{"compound": "Zn₇CdS₅Se₃", "space_group": "P3m1, No. 156", "method": "PET-OMat-S+D3(BJ) (machine-learned potential)", "remark": "without LO-TO splitting", "maximum zone-center phonon frequency (no LO-TO splitting) [1/cm]": 334}
{"compound": "C₈H₁₁Br₃Ti", "space_group": "P1̄, No. 2", "method": "r2SCAN+rVV10", "E_hull [meV per atom]": 53, "cohesive energy [eV per atom]": 4.56, "calculated density [g/cm^3]": 2.31}